Simulation summary

Within DFT-r2SCAN, CoNi9Zr2 (No. 123) is found to have a net moment of 4.31 μB/formula unit. CsRu2S2 (No. 139) was studied in DFT-r2SCAN, where its net moment equals 0.00 μB/formula unit. Within r2SCAN+U, F12Ni3Rb2Rh (No. 166) is found to have a net moment of 5.00 μB/formula unit. Within DFT-r2SCAN, bismuth oxide (No. 171) is found to have a net moment of 0.00 μB/formula unit. LaNi2Ge (P63/mmc) was studied in DFT-r2SCAN, where its net moment equals 0.00 μB/formula unit. Within r2SCAN+rVV10, Ag2GeS2Se (No. 36) is found to have a net moment of 0.00 μB/formula unit. Cu5F18Mn4 (No. 5) was studied in DFT-r2SCAN, where its net moment equals 15.00 μB/formula unit. CN3Ta3W (No. 25) was studied in DFT-r2SCAN, where its net moment equals 0.00 μB/formula unit.